r²SCAN gives TlSr2AtO6 in R3 a m*_DOS (electrons) of 0.81 mₑ, an electron effective density of states (Nc) at room temperature of 1.8e+19 per cm³, an energy separation between the two lowest conduction bands of 2.91 eV, a hole effective mass of 0.99 mₑ, a hole DOS mass m_dh of 4.7 mₑ and a valence-band effective DOS at room temperature of 2.6e+20 per cm³.